Simulation summary

Q: What does PBEsol+DMFT give for Bi1 Ni1 Pd6 [P4/mmm] (uniaxial [001] strain of -1%)?
A: The electronic heat capacity coefficient γ is 26.976 mJ/(mol K²).

Q: What does r2SCAN meta-GGA give for Fe1 H6 Mg2 [Fm3̄m]?
A: The vibrational entropy (50 K) is 2.7 J/(mol K), the vibrational entropy (100 K) is 17.1 J/(mol K), the vibrational entropy (200 K) is 56.7 J/(mol K), the vibrational entropy (298 K) is 93.6 J/(mol K), the vibrational entropy (600 K) is 184.5 J/(mol K) and the vibrational entropy (1000 K) is 274.5 J/(mol K).

Q: What does r2SCAN meta-GGA give for Dy4Rh7Ge6 [Im-3m]?
A: The isochoric heat capacity (50 K) is 128 J/(mol K), the isochoric heat capacity (100 K) is 282 J/(mol K), the isochoric heat capacity (200 K) is 379 J/(mol K), the isochoric heat capacity (298 K) is 403 J/(mol K), the isochoric heat capacity (600 K) is 418 J/(mol K) and the isochoric heat capacity (1000 K) is 422 J/(mol K).

Q: What does GGA-PBEsol give for InAlAsBi [Pmmn]?
A: The lowest optical phonon at the zone centre (negative if imaginary) is 39.10 cm⁻¹, the mean linear thermal expansion coefficient at 300 K is 17.84 10⁻⁶/K, the mean Grüneisen parameter at 300 K is 1.948, the heat capacity at constant pressure at 300 K is 100.48 J/(mol K) and the entropy at 298.15 K is 182.60 J/(mol K).